formula & space group & case & theory & remark & result \\
\hline
tetragonal Y$_4$UAs$_5$ & I4/m, no. 87 & - & r²SCAN & - & calculated band gap 0.00 eV \\
LaTaO$_4$(100) (P2$_1$/c)/GaAs(110) (F-43m) junction & - & - & r²SCAN+rVV10 & - & work of separation 0.80 J/m²; shortest distance across 2.01 Å; interface dipole -1.64 eV \\
orthorhombic Mo$_5$NiP$_2$ & Pmmn, no. 59 & - & r²SCAN+rVV10 & - & density 8.84 g/cm³; energy above competing phases 91 meV/atom; cohesive energy 5.57 eV/atom; states at Fermi level 0.58 per eV per atom \\
CuBSe$_2$(101) (I-42d)/BN(110) (F-43m) junction & - & - & r²SCAN+rVV10 & - & work of separation 0.44 J/m²; shortest distance across 2.03 Å; interface dipole 0.33 eV \\
La2Rh5Sb2 & P4/mmm & - & r²SCAN & - & reflectance (450 nm) 49 %; reflectance (550 nm) 52 %; reflectance (633 nm) 56 %; reflectance (650 nm) 56 % \\
BaSi4O9 & P321 & - & r²SCAN & - & formation energy -3.08 eV/atom \\
non-crystalline Sn$_{0.3333}$O$_{0.6667}$ & - & N$_\text{O}$ defect, mean over sites & HSE06 & this method missed its lab check; a learned potential made the glass & vertical level above valence band (charge -1 to 0) 0.68 eV; vertical level below conduction band (charge -1 to 0) 1.62 eV \\
monoclinic SrLaCuGaO$_5$ & Cm, no. 8 & - & r²SCAN & - & bulk modulus 123 GPa \\